Simulation summary

Within PBEsol, K3RbCd2Cl4Br4 (space group Amm2) is found to have a conventional cell volume of 875.1 Å³, a number of formula units Z of 2 and a volume per atom of 31.25 Å³. Ag3Zr2F14 (space group P-1) was studied in r2SCAN, where its conventional cell volume equals 283.1 Å³ and its number of atoms in the cell equals 19. Within PBEsol, RbAuS2 (space group Cmcm) is found to have a conventional cell volume of 538.4 Å³, a number of formula units Z of 4 and a volume per atom of 33.65 Å³. Within r2SCAN, HfTiTe4 (space group Imm2) is found to have a conventional cell volume of 366.9 Å³ and a number of formula units Z of 2. Pd2NiSn4 (space group R-3m) was studied in PET-OMat-S (machine-learned potential), where its conventional cell volume (hexagonal axes) equals 438.1 Å³ and its number of atoms in the cell equals 21. Pd5Cd (space group P2/m) was studied in HSEsol, where its conventional cell volume (Z = 1) equals 90.15 Å³. Within r2SCAN, CsBa2Cr2F11 (space group I4/mmm) is found to have a conventional cell volume (Z = 2) of 549.4 Å³ and a volume per atom of 17.17 Å³. Within PBE, Ta9FeCoS6 (space group P-6) (remark: doubtful) is found to have a conventional cell volume (17 atoms) of 306.9 Å³ and a volume per atom of 18.05 Å³. Li2BaPbF6 (space group R3) was studied in PBEsol, where its conventional cell volume (hexagonal axes) equals 370.5 Å³ and its number of formula units Z equals 3. Within r2SCAN, ScIrSn (space group P-62m) is found to have a conventional cell volume (Z = 3) of 169.4 Å³. Within PET-OMat-S (machine-learned potential), MoMn3B4 (space group Pm) is found to have a conventional cell volume of 71.89 Å³ and a number of formula units Z of 1. Within PBE, Cu3SbSe4 (space group I-42m) is found to have a conventional cell volume of 374.2 Å³ and a number of atoms in the cell of 16.